Crystal, Space group, Theory, "ZT_max (n-type, T = 900 K, κph scaled from 300 K)"
ZnAl2GeN4, "I-42m, tetragonal", "derived from AMSET without the carriers' screening of phonons (r²SCAN's bands fitted to HSE06's, with spin-orbit coupling), and from the phonons' Boltzmann equation (r²SCAN)", 0.0216